Calculated properties

Hf3ZrO8 [P1], interstitial H
functional: HSE06
charge-state transition level (+/-) referenced to the VBM: 3.97 eV
charge-state transition level (+/-) under the CBM: 1.81 eV

GdPdCd [#189]
functional: r2SCAN
principal component of the electric field gradient at the gadolinium site: 1.93 ×10²¹ V/m²
electric field gradient asymmetry η at the gadolinium nucleus: 0.80
magnitude of C_Q(Gd): 59.2 MHz
highest zero-field quadrupole resonance frequency of the Gd nuclei: 32.6 MHz
principal component of the electric field gradient at the cadmium site: -1.66 ×10²¹ V/m²
electric field gradient asymmetry η at the cadmium nucleus: 0.40